First-principles data

[r2SCAN+U] Tl2AgCuF8 [P-1, triclinic]: magnetic moment = 0.00 μB per formula unit
[r2SCAN] CuPtSbS2 [Cmc2_1, orthorhombic]: magnetic moment per formula unit = 0.00 μB